With r²SCAN, we obtain for tetragonal La2FeAuC (P4/mmm, tetragonal) an energy above the convex hull of 55 meV atom⁻¹, a crystal binding energy relative to isolated atoms of 5.14 eV per atom, a D(EF) of 0.56 per eV per atom, a γ_band of 6.55 mJ/(mol K²), a mass per unit volume of 8.31 g/cm^3 and a SOC-corrected formation energy of -0.432 eV per atom. Calculations on orthorhombic La2RuIrGe4 (Amm2, orthorhombic) with r²SCAN yield an energy above the convex hull of 38 meV atom⁻¹, a crystal binding energy relative to isolated atoms of 5.39 eV per atom, a D(EF) of 0.55 per eV per atom, a γ_band of 10.32 mJ/(mol K²), a mass per unit volume of 8.58 g/cm^3 and a SOC-corrected formation energy of -0.787 eV per atom.